Calculated properties

When Cs2CeTe3O12 (R-3m) is calculated with r2SCAN, the zz component of the Te electric-field-gradient tensor in its principal axis system is -19.0 ×10²¹ V/m² and the EFG asymmetry (Te) is 0.32.

We ran r2SCAN on K(HF)2(AsF6) (C2/m) and found that its m_e* is 1.10 m_0.

We ran r2SCAN on Sc6P2Te3S (C2/m) and found that its zz component of the P electric-field-gradient tensor in its principal axis system is 0.08 ×10²¹ V/m², its EFG asymmetry (P) is 0.51, its zz component of the S electric-field-gradient tensor in its principal axis system is -0.95 ×10²¹ V/m², its EFG asymmetry (S) is 0.37, its S quadrupolar coupling magnitude is 1.60 MHz and its S NQR frequency ν_NQR (highest line) is 0.818 MHz.

We ran r2SCAN on Y2CoAl3 (R-3m) (remark: metallic, and in good metals electrons carry most of the heat) and found that its Pugh's ratio B/G is 1.40, its longitudinal wave speed c_L is 6.02 km/s, its shear-wave speed c_s is 3.64 km/s, its Debye-averaged speed of sound is 4.02 km/s, its characteristic Debye temperature Θ is 449 K and its minimum lattice thermal conductivity is 1.0 W/m·K.

When Na3RhTi2S6 (C2/m) is calculated with r2SCAN, the calculated E_gap is 0.14 eV.

We ran GW (G₀W₀@HSE06) on In6As10O23 (Cm) (start: HSE06) and found that its calculated E_gap is 3.20 eV.

When Tl2ZnMnF6 (Fm-3m) is calculated with r²SCAN + SOC, the magnetocrystalline anisotropy coefficient is -0.036 MJ/m³ and the magnetic anisotropy energy (MAE) is -0.033 meV per magnetic atom.

When Tl2IF5 (P-1) is calculated with r²SCAN+rVV10, the calculated minimum vertical band gap in the presence of SOC is 2.92 eV.